DFT results

Within r2SCAN with HSE06 band edges, F on S's site in BiIrS [P213] is found to have a number of unpaired spins in charge state +1 of 0.00, a number of unpaired spins in charge state 0 of 1 and a number of unpaired spins in charge state -1 of 0.00.